DFT results

At the DFT (r2SCAN) level, tetragonal Zn2ZrMg [No. 123] shows a mean Bader charge (Mg) of 1.51 e, a mean Bader charge (Zr) of 1.17 e and a mean Bader charge (Zn) of -1.34 e.
At the r²SCAN+rVV10 level, orthorhombic SnAu2BaS4 [No. 23] (calculated at 300 K) shows a lattice thermal conductivity (a) of 1.7 W/(m K), a lattice thermal conductivity (b) of 0.65 W/(m K) and a lattice thermal conductivity (c) of 1.3 W/(m K).
According to r²SCAN+rVV10, hexagonal CeRbPo2 [No. 194] has a largest spin moment within a sphere of 1.06 μB.
At the DFT (r2SCAN) level, V2WIr3 [P4/mmm] shows a plasma frequency of 6.69 eV, a rms Fermi velocity of 5.30 ×10⁵ m/s, a resistivity times mean free path of 6.47 ×10⁻¹⁶ Ω m², a lowest plasma frequency of 5.74 eV, a highest plasma frequency of 7.11 eV and a resistivity times mean free path along best axis of 5.40 ×10⁻¹⁶ Ω m².
According to r²SCAN+rVV10, trigonal Ga2Ni5Te4 [No. 164] has an interband ε2 (0.5 eV) of 106, an interband ε2 (0.75 eV) of 51, an interband ε2 (1 eV) of 39, an interband ε2 (1.25 eV) of 26, an interband ε2 (1.5 eV) of 19 and an interband ε2 (2 eV) of 13.
At the DFT (r2SCAN) level, cubic PtPdNb6 [No. 200] shows a density of 10.32 g/cm³, a mean distance to the nearest neighbour of 2.649 Å, a lattice constant a of 5.170 Å, a mean distance from Pt to its 12 nearest neighbours of 2.886 Å and a mean distance from Pd to its 12 nearest neighbours of 2.893 Å.
According to r²SCAN+rVV10, triclinic C22H32N2O11 [No. 1] has an electron mass (at 15° from [1−10]) of 4.8 m_e, an electron mass (at 23° from [110]) of 7.0 m_e and an electron mass (at 18° from the normal to the ab plane) of 12 m_e.
At the TASK level, orthorhombic AlY2N3 [No. 71] (+0.8% biaxial strain parallel to (010)) shows a computed band gap of 1.54 eV.
At the MACE-MPA-0 (machine-learned potential) level, hexagonal SnIn2Ni3 [No. 191] shows a volume of 17.5 Å³ per atom.
According to DFT (r2SCAN), orthorhombic In9Mg2Sr3 [No. 71] has a permittivity at 633 nm (ε1) of -2.8 and a permittivity at 633 nm (ε2) of 28.
According to hybrid DFT (HSE06), CaLa2TiP4 [P2/m] has a density of states within about 0.2 eV of the Fermi level of 0.093 states/eV per atom.
At the DFT (r2SCAN) level, tetragonal Ru2ZrHf [No. 123] shows a unscreened plasma energy of free electrons of 4.47 eV, a lowest plasmon of 12.62 eV, a sunlight absorbed by an opaque piece of 46 %, a daylight through a 10 nm film of 22 %, a width of hyperbolic range of 0.00 eV and a mean interband ε2 from 800 to 2500 nm of 28.